the Lu2Ru2Sn (1 1 -1) surface [C2/c, monoclinic] was studied in DFT-r2SCAN, where its adsorption energy of intact N2 (r²SCAN) equals -1.62 eV.
the ZrP2 (1 0 2) surface [Pnma, orthorhombic] was studied in DFT-r2SCAN, where its adsorption energy of intact N2 (r²SCAN) equals -0.53 eV.